AgSi2BO6 (C2/c); r2SCAN; enthalpy of formation: -2.5 eV per atom